Computed values

| formula | space group | method | cell volume [Å³] | number of atoms in the cell |
|---|---|---|---|---|
| Sc6Al2O | Fm-3m | rSCAN | 687.5 | 36 |